According to r2SCAN+rVV10 with HSE06 band edges, 1L-ZnPS3/1L-HfS2 has an electron barrier from the lower sheet into the upper of 1.54 eV.